compound & symmetry & functional & result \\
\hline
ScMg$_{2}$SnC & P4/mmm & r2SCAN meta-GGA & interband ε2 (0.5 eV) 48; interband ε2 (0.75 eV) 26; interband ε2 (1 eV) 17; interband ε2 (1.25 eV) 18; interband ε2 (1.5 eV) 16; interband ε2 (2 eV) 9.2 \\
Ti$_{3}$NbN & C2/m & r2SCAN meta-GGA & interband ε2 (0.5 eV) 93; interband ε2 (0.75 eV) 53; interband ε2 (1 eV) 40; interband ε2 (1.25 eV) 34; interband ε2 (1.5 eV) 29; interband ε2 (2 eV) 22 \\
Ni4AlAs3 & P-6m2 & r2SCAN meta-GGA & interband ε2 (0.5 eV) 78; interband ε2 (0.75 eV) 44; interband ε2 (1 eV) 30; interband ε2 (1.25 eV) 21; interband ε2 (1.5 eV) 19; interband ε2 (2 eV) 17 \\
Hf$_{2}$FeRh & Fm$\bar{3}$m & r2SCAN meta-GGA & interband ε2 (3 eV) 11; interband ε2 (5 eV) 11 \\
FeNi & C2/m & r2SCAN meta-GGA & interband ε2 (3 eV) 15; interband ε2 (5 eV) 6.2 \\
TaFeRh$_{2}$ & P4/mmm & r2SCAN meta-GGA & interband ε2 (0.5 eV) 23; interband ε2 (0.75 eV) 19; interband ε2 (1 eV) 18; interband ε2 (1.25 eV) 16; interband ε2 (1.5 eV) 22; interband ε2 (2 eV) 37 \\
RhPt$_{2}$Cu$_{8}$ & C2/m & r2SCAN meta-GGA & interband ε2 (0.5 eV) 68; interband ε2 (0.75 eV) 55; interband ε2 (1 eV) 51; interband ε2 (1.25 eV) 41; interband ε2 (1.5 eV) 35; interband ε2 (2 eV) 20 \\
SnTe$_{2}$ & Pbca & r2SCAN+rVV10 & interband ε2 (0.5 eV) 7.0; interband ε2 (0.75 eV) 11; interband ε2 (1 eV) 15; interband ε2 (1.25 eV) 12; interband ε2 (1.5 eV) 13; interband ε2 (2 eV) 13 \\
Rb$_{2}$LiNiCl$_{6}$ & P$\bar{3}$m1 & r2SCAN+U+rVV10 & interband ε2 (3 eV) 0.88; interband ε2 (5 eV) 0.46 \\
Pd$_{3}$SnSb & Cm & r2SCAN meta-GGA & interband ε2 (0.5 eV) 46; interband ε2 (0.75 eV) 40; interband ε2 (1 eV) 28; interband ε2 (1.25 eV) 31; interband ε2 (1.5 eV) 28; interband ε2 (2 eV) 16 \\
CoIr3 & P-6m2 & r2SCAN meta-GGA & interband ε2 (0.5 eV) 136; interband ε2 (0.75 eV) 90; interband ε2 (1 eV) 76; interband ε2 (1.25 eV) 58; interband ε2 (1.5 eV) 48; interband ε2 (2 eV) 37 \\
Y$_{2}$Ni$_{3}$GaSn$_{4}$ & P$\bar{4}$m2 & r2SCAN meta-GGA & interband ε2 (0.5 eV) 43; interband ε2 (0.75 eV) 27; interband ε2 (1 eV) 20; interband ε2 (1.25 eV) 18; interband ε2 (1.5 eV) 20; interband ε2 (2 eV) 20 \\
Sc$_{5}$Ru$_{4}$Pd & P4/mmm & r2SCAN meta-GGA & interband ε2 (0.5 eV) 56; interband ε2 (0.75 eV) 23; interband ε2 (1 eV) 15; interband ε2 (1.25 eV) 11; interband ε2 (1.5 eV) 11; interband ε2 (2 eV) 11 \\
La$_{5}$Pd$_{2}$Ga & I4/mcm & r2SCAN meta-GGA & interband ε2 (3 eV) 8.0; interband ε2 (5 eV) 6.4 \\
ordered MgIn$_{1.75}$Ga$_{0.25}$ & P$\bar{1}$ & r2SCAN meta-GGA & interband ε2 (0.5 eV) 236; interband ε2 (0.75 eV) 142; interband ε2 (1 eV) 82; interband ε2 (1.25 eV) 53; interband ε2 (1.5 eV) 40; interband ε2 (2 eV) 18 \\
Sr$_{5}$Pt$_{2}$Zn$_{5}$ & C2/m & r2SCAN meta-GGA & interband ε2 (3 eV) 6.5; interband ε2 (5 eV) 2.9 \\
Ni2GaAl4 & R-3m & r2SCAN meta-GGA & interband ε2 (3 eV) 20; interband ε2 (5 eV) 7.1 \\
VMo$_{5}$B$_{4}$ & P4/m & r2SCAN meta-GGA & interband ε2 (0.5 eV) 111; interband ε2 (0.75 eV) 58; interband ε2 (1 eV) 42; interband ε2 (1.25 eV) 41; interband ε2 (1.5 eV) 36; interband ε2 (2 eV) 21 \\
MgZrFe$_{4}$ & F$\bar{4}$3m & r2SCAN meta-GGA & interband ε2 (0.5 eV) 62; interband ε2 (0.75 eV) 63; interband ε2 (1 eV) 52; interband ε2 (1.25 eV) 33; interband ε2 (1.5 eV) 29; interband ε2 (2 eV) 23 \\
SrCuGaGe$_{2}$ & I$\bar{4}$m2 & r2SCAN meta-GGA & interband ε2 (0.5 eV) 74; interband ε2 (0.75 eV) 29; interband ε2 (1 eV) 20; interband ε2 (1.25 eV) 18; interband ε2 (1.5 eV) 19; interband ε2 (2 eV) 23 \\
SrCa & P4/nmm & r2SCAN meta-GGA & interband ε2 (0.5 eV) 57; interband ε2 (0.75 eV) 29; interband ε2 (1 eV) 20; interband ε2 (1.25 eV) 15; interband ε2 (1.5 eV) 9.7; interband ε2 (2 eV) 4.1 \\
Sc2PtIn & P4/mmm & r2SCAN meta-GGA & interband ε2 (3 eV) 11; interband ε2 (5 eV) 15 \\
HfZrMoPd & F$\bar{4}$3m & r2SCAN meta-GGA & interband ε2 (0.5 eV) 84; interband ε2 (0.75 eV) 74; interband ε2 (1 eV) 65; interband ε2 (1.25 eV) 60; interband ε2 (1.5 eV) 36; interband ε2 (2 eV) 21 \\
Sr$_{2}$Si & P6$_{3}$/mmc & r2SCAN meta-GGA & interband ε2 (3 eV) 7.5; interband ε2 (5 eV) 7.2 \\